Simulation summary

Calculations on BiCmO3 in No. 12 with r²SCAN yield a separation of the two highest valence bands in the VBM spin channel of 0.08 eV.
Calculations on BaAlOsO6 in No. 149 with r²SCAN yield a separation of the two highest valence bands in the VBM spin channel of 1.45 eV.
With r2SCAN+rVV10, we obtain for K2NaUSe4 in No. 10 a separation of the two highest valence bands in the VBM spin channel of 0.06 eV.
With r2SCAN+U, we obtain for K2V2O5 in C2/m a separation of the two highest valence bands in the VBM spin channel of 0.00 eV.
With r2SCAN+U, we obtain for MnNbO4 in No. 6 a separation of the two highest valence bands in the VBM spin channel of 0.65 eV.
With r²SCAN, we obtain for In2IrO6 in No. 136 a separation of the two highest valence bands in the VBM spin channel of 0.00 eV.
With r2SCAN+U, we obtain for Sr3TiVO7 in No. 107 a separation of the two highest valence bands in the VBM spin channel of 1.73 eV.
With r²SCAN, we obtain for TlAgF5 in Immm a separation of the two highest valence bands in the VBM spin channel of 0.13 eV.
Calculations on MnCrSb2O8 in No. 65 with r2SCAN+U yield a separation of the two highest valence bands in the VBM spin channel of 0.37 eV.
Calculations on CsUTe2 in No. 194 with r2SCAN+rVV10 yield a separation of the two highest valence bands in the VBM spin channel of 0.00 eV.
Calculations on Ra2NiPoO6 in R-3m with r2SCAN+U yield a separation of the two highest valence bands in the VBM spin channel of 0.15 eV.
Calculations on LiFe2I2Br6 in No. 2 with r2SCAN+U+rVV10 yield a separation of the two highest valence bands in the VBM spin channel of 0.25 eV.
Calculations on NiV(PO4)2 in P21/m with r2SCAN+U yield a separation of the two highest valence bands in the VBM spin channel of 0.00 eV.
Calculations on Ag2CuFeF7 in C2/c with r2SCAN+U yield a separation of the two highest valence bands in the VBM spin channel of 0.00 eV.
With r2SCAN+U, we obtain for Cs3LiFeO4 in No. 9 a separation of the two highest valence bands in the VBM spin channel of 0.24 eV.
Calculations on Mg6ZnMnO8 in No. 123 with r2SCAN+U yield a separation of the two highest valence bands in the VBM spin channel of 0.13 eV.
With r2SCAN+U, we obtain for La2CoPtO6 in R-3 a separation of the two highest valence bands in the VBM spin channel of 0.01 eV.